When Ti$_3$Nb$_2$Mn$_5$ intermetallic (C2/m, #12) is calculated with r2SCAN, the calculated density is 6.65 g cm⁻³, the cohesive energy is 4.37 eV per atom and the density of states at the Fermi energy is 0.77 per eV per atom.
When samarium magnesium zirconium oxide (Sm$_2$MgZrO$_6$) (P2$_1$/c, #14) is calculated with HSE06, the calculated density is 6.76 g cm⁻³ and the decomposition energy ΔE$_d$ (compound minus competing phases) is 26 meV atom⁻¹.
When Hf$_2$Ir intermetallic (P4/mmm, #123) is calculated with PBEsol, the calculated density is 16.49 g cm⁻³, the avg. NN distance r$_{NN}$ is 2.845 Å, the a is 3.286 Å, the unit-cell edge length c is 10.24 Å and the avg. NN distance at the Ir site (8 neighbors) is 2.806 Å.
We ran r2SCAN on manganese germanide (Mn$_3$Ge$_2$) (R-3m, #166) and found that its calculated density is 6.83 g cm⁻³, its decomposition energy ΔE$_d$ (compound minus competing phases) is 64 meV atom⁻¹, its cohesive energy is 3.61 eV per atom and its density of states at the Fermi energy is 0.41 per eV per atom.
When indium gallium tin germanium oxide glass (In$_{0.58}$Ga$_{0.19}$Sn$_{0.16}$Ge$_{0.07}$O$_{1.615}$) is calculated with r2SCAN+rVV10 (remark: a learned potential made the glass), the mass density (ρ) is 6.367 g cm⁻³, the E-modulus is 107.344 GPa, the mean number of nearest neighbours around a cation is 5.428, the bond length averaged over all bonds is 2.077 Å and the formation energy per atom (E$_{form}$) is -1.815 eV per atom.
We ran r2SCAN+U+rVV10 on cobalt metaphosphate (CoP$_2$O$_6$) (C2/c, #15) and found that its calculated density is 3.42 g cm⁻³ and its decomposition energy ΔE$_d$ (compound minus competing phases) is -38 meV atom⁻¹.
When Cd4BeTe5 (I-4) is calculated with r2SCAN+rVV10, the calculated density is 5.74 g cm⁻³, the decomposition energy ΔE$_d$ (compound minus competing phases) is 11 meV atom⁻¹ and the cohesive energy is 2.65 eV per atom.
We ran r2SCAN on TmCu2Ge2 (I4/mmm) and found that its calculated density is 9.00 g cm⁻³, its decomposition energy ΔE$_d$ (compound minus competing phases) is -12 meV atom⁻¹ and its density of states at the Fermi energy is 0.19 per eV per atom.
When MgSrPF (C2/m, #12) is calculated with r2SCAN, the calculated density is 3.21 g cm⁻³, the decomposition energy ΔE$_d$ (compound minus competing phases) is 58 meV atom⁻¹ and the cohesive energy is 4.20 eV per atom.
We ran r2SCAN on MnFeAl$_{12}$ intermetallic (Amm2, #38) and found that its calculated density is 3.47 g cm⁻³, its decomposition energy ΔE$_d$ (compound minus competing phases) is 8 meV atom⁻¹, its cohesive energy is 3.77 eV per atom and its density of states at the Fermi energy is 0.24 per eV per atom.
When calcium iridium oxide (Ca$_5$Ir$_3$O$_{12}$) (P-62m, #189) is calculated with r2SCAN, the calculated density is 6.57 g cm⁻³.
When Cu2Al2Si5Se6S4 (C2) is calculated with r2SCAN+rVV10, the calculated density is 3.48 g cm⁻³, the decomposition energy ΔE$_d$ (compound minus competing phases) is 37 meV atom⁻¹ and the cohesive energy is 4.20 eV per atom.
We ran r2SCAN on lithium cadmium arsenide (LiCdAs) (P6$_3$mc, #186) and found that its calculated density is 5.205 g cm⁻³, its avg. NN distance r$_{NN}$ is 2.657 Å, its a is 4.380 Å, its unit-cell edge length c is 7.460 Å and its avg. NN distance at the Cd site (7 neighbors) is 2.878 Å.
We ran r2SCAN+rVV10 on Te-Se-Si glass (27 at.% Se and 17 at.% Si, balance Te) (remark: a learned potential made the glass) and found that its mass density (ρ) is 4.69 g cm⁻³.
We ran r2SCAN+rVV10 on Si-doped TeO$_2$ glass (10 cation % Si) (remark: a learned potential made the glass) and found that its mass density (ρ) is 5.38 g cm⁻³.
We ran r2SCAN+rVV10 on scandium cadmium oxide (Sc$_2$Cd$_2$O) (P-3m1, #164) and found that its calculated density is 6.34 g cm⁻³, its decomposition energy ΔE$_d$ (compound minus competing phases) is 111 meV atom⁻¹, its cohesive energy is 4.18 eV per atom and its density of states at the Fermi energy is 0.51 per eV per atom.
We ran r2SCAN+rVV10 on Li2GeSe3 (P21/c) and found that its calculated density is 3.98 g cm⁻³, its decomposition energy ΔE$_d$ (compound minus competing phases) is 32 meV atom⁻¹ and its cohesive energy is 3.43 eV per atom.
When CrPt$_2$Zn intermetallic (P4/mmm, #123) is calculated with r2SCAN, the calculated density is 14.73 g cm⁻³, the avg. NN distance r$_{NN}$ is 2.680 Å, the a is 2.805 Å, the unit-cell edge length c is 7.268 Å and the avg. NN distance at the Zn site (12 neighbors) is 2.715 Å.
We ran r2SCAN on strontium titanium antimonide (Sr$_3$TiSb) (P4/nmm, #129) and found that its calculated density is 3.56 g cm⁻³ and its cohesive energy is 2.96 eV per atom.
When Ga2CrO5 (C2/m) is calculated with r2SCAN+U, the calculated density is 4.86 g cm⁻³ and the decomposition energy ΔE$_d$ (compound minus competing phases) is 50 meV atom⁻¹.
When In3Ga5As8 (R3m) (R3m order with 25% unlike pairs) is calculated with r2SCAN, the calculated density is 5.390 g cm⁻³, the avg. NN distance r$_{NN}$ is 2.492 Å, the a is 4.124 Å and the unit-cell edge length c is 81.11 Å.
When lanthanum titanium selenide (La$_5$TiSe$_4$) (I4/m, #87) is calculated with r2SCAN, the calculated density is 5.910 g cm⁻³, the avg. NN distance r$_{NN}$ is 3.077 Å, the a is 9.806 Å, the unit-cell edge length c is 6.184 Å and the avg. NN distance at the Ti site (6 neighbors) is 3.078 Å.
When Ni$_3$ZnAl$_2$ intermetallic (P4/mmm, #123) is calculated with r2SCAN, the calculated density is 7.00 g cm⁻³, the decomposition energy ΔE$_d$ (compound minus competing phases) is 0 meV atom⁻¹, the cohesive energy is 4.31 eV per atom and the density of states at the Fermi energy is 0.45 per eV per atom.
We ran r2SCAN on TiIn2Ge (I4/mmm) and found that its calculated density is 7.48 g cm⁻³, its decomposition energy ΔE$_d$ (compound minus competing phases) is 267 meV atom⁻¹, its cohesive energy is 3.40 eV per atom and its density of states at the Fermi energy is 0.54 per eV per atom.